Within r²SCAN+rVV10 shifted to the HSE06 gap, YAuSnSe3 [Pnma] is found to have a refractive index along the a axis at 589 nm of 4.42, an index of refraction for b-polarized light (589 nm) of 4.01 and a refractive index at 589 nm for light polarized along c of 4.06.
Within r²SCAN+rVV10 shifted to the HSE06 gap, Na3BiO(OH)4·2H2O [P-1] is found to have a refractive index n for 589 nm light polarised at 22° to the c axis of 1.68, a RI at 589 nm (vibration direction 30° from a) of 1.72 and a refractive index at 589 nm in a direction 20° from the b axis of 1.74.
Li2MgSiSe4 [Pmn21] was studied in r²SCAN shifted to the HSE06 gap, where its refractive index along the a axis at 589 nm equals 2.24, its index of refraction for b-polarized light (589 nm) equals 2.23 and its refractive index at 589 nm for light polarized along c equals 2.25.
Within r²SCAN shifted to the HSE06 gap, Rb2(HF)(BF4)F [Cm] is found to have a RI at 589 nm (vibration direction 12° from a) of 1.37, an index of refraction for b-polarized light (589 nm) of 1.37 and a refractive index n for 589 nm light polarised at 23° to the c axis of 1.39.
Mn2CrV3(PO4)6 [P1] was studied in r²SCAN+U shifted to the HSE06 gap, where its refractive index at 589 nm in a direction 58° from the b axis equals 1.68, its refractive index n for 589 nm light polarised at 16° to the c axis equals 1.80 and its refractive index at 589 nm in a direction 38° from the b axis equals 1.88.
TlEr2Cu3S5 [Cmcm] was studied in r²SCAN shifted to the HSE06 gap, where its refractive index along the a axis at 589 nm equals 2.91, its index of refraction for b-polarized light (589 nm) equals 2.96 and its refractive index at 589 nm for light polarized along c equals 3.08.
When PbSO4 (Pnma) is measured, the refractive index is 1.8823 (anglesite, at 589 nm, anisotropic crystal) and the refractive index is 1.884 (anglesite, single crystal, at 589 nm, mean of the principal indices). anglesite (lead sulphate) was studied in r²SCAN shifted to the HSE06 gap, where its refractive index along the a axis at 589 nm equals 1.92, its index of refraction for b-polarized light (589 nm) equals 1.89 and its refractive index at 589 nm for light polarized along c equals 1.90.
Within r²SCAN shifted to the HSE06 gap, CsTlTcF6 [P42nm] is found to have an ordinary-ray index of refraction at a wavelength of 589 nm of 1.57 and a refractive index at 589 nm for light polarized along c of 1.59.
BaCr2S4 [Pmmn] was studied in r²SCAN shifted to the HSE06 gap, where its refractive index along the a axis at 589 nm equals 2.98, its index of refraction for b-polarized light (589 nm) equals 2.76 and its refractive index at 589 nm for light polarized along c equals 3.00.
Within r²SCAN+U shifted to the HSE06 gap, Ca2FeVO6 [P21/c] is found to have a RI at 589 nm (vibration direction 27° from a) of 2.70, a refractive index n for 589 nm light polarised at 62° to the c axis of 2.74 and an index of refraction for b-polarized light (589 nm) of 2.74.
Within r²SCAN shifted to the HSE06 gap, CsNd(SeO3)2 [C2/c] is found to have a refractive index n for 589 nm light polarised at 30° to the c axis of 1.77, a RI at 589 nm (vibration direction 49° from a) of 1.87 and an index of refraction for b-polarized light (589 nm) of 1.88.
K2NaPaTe4 [P2/m] was studied in r²SCAN+rVV10 shifted to the HSE06 gap, where its refractive index n for 589 nm light polarised at 46° to the c axis equals 2.63, its index of refraction for b-polarized light (589 nm) equals 2.93 and its RI at 589 nm (vibration direction 28° from a) equals 3.36.
Experiment gives CsHgCl3 (orthorhombic) a refractive index of 1.791 (single crystal, at 589 nm, mean index). CsHgCl3 [P32] was studied in r²SCAN+rVV10 shifted to the HSE06 gap, where its ordinary-ray index of refraction at a wavelength of 589 nm equals 1.98 and its refractive index at 589 nm for light polarized along c equals 1.99.
CsTmMnBr6 [P312] was studied in r²SCAN+U+rVV10 shifted to the HSE06 gap, where its ordinary-ray index of refraction at a wavelength of 589 nm equals 1.78 and its refractive index at 589 nm for light polarized along c equals 1.77.
Within r²SCAN+U shifted to the HSE06 gap, Mg3Cr4(PO4)6 [P-1] is found to have a RI at 589 nm (vibration direction 49° from a) of 1.75, a refractive index at 589 nm in a direction 14° from the b axis of 1.78 and a refractive index n for 589 nm light polarised at 30° to the c axis of 1.79.
Within r²SCAN shifted to the HSE06 gap, Rb2BaPt2(CN)8 [P4/mmm] is found to have an ordinary-ray index of refraction at a wavelength of 589 nm of 1.84 and a refractive index at 589 nm for light polarized along c of 1.87.
MoTeS [R3m] was studied in r²SCAN+rVV10 shifted to the HSE06 gap, where its ordinary-ray index of refraction at a wavelength of 589 nm equals 5.55 and its refractive index at 589 nm for light polarized along c equals 4.03.
Within r²SCAN+rVV10 shifted to the HSE06 gap, K2HfSe3 [Cmcm] is found to have a refractive index along the a axis at 589 nm of 2.25, an index of refraction for b-polarized light (589 nm) of 2.29 and a refractive index at 589 nm for light polarized along c of 2.79.
Within r²SCAN+rVV10 shifted to the HSE06 gap, CsSb4O6Br [P6/mmm] is found to have an ordinary-ray index of refraction at a wavelength of 589 nm of 2.09 and a refractive index at 589 nm for light polarized along c of 1.92.
Within r²SCAN+rVV10 shifted to the HSE06 gap, C12H19BO3 [P-1] is found to have a refractive index n for 589 nm light polarised at 50° to the c axis of 1.54, a RI at 589 nm (vibration direction 30° from a) of 1.74 and a refractive index at 589 nm in a direction 45° from the b axis of 1.83.
Within r²SCAN shifted to the HSE06 gap, AgCr2PaO8 [I-4m2] is found to have an ordinary-ray index of refraction at a wavelength of 589 nm of 2.64 and a refractive index at 589 nm for light polarized along c of 2.58.
Within r²SCAN shifted to the HSE06 gap, Ba3MgGe2O8 [P-3m1] is found to have an ordinary-ray index of refraction at a wavelength of 589 nm of 1.83 and a refractive index at 589 nm for light polarized along c of 1.88.
CsFeAlH6 [P312] was studied in r²SCAN shifted to the HSE06 gap, where its ordinary-ray index of refraction at a wavelength of 589 nm equals 2.03 and its refractive index at 589 nm for light polarized along c equals 1.92.
CaAgBiTe3 [P21/m] was studied in r²SCAN+rVV10 shifted to the HSE06 gap, where its n (λ = 589 nm, E nearly ⊥ bc) equals 4.61, its index of refraction for b-polarized light (589 nm) equals 5.10 and its refractive index n for 589 nm light polarised at 6° to the c axis equals 5.13.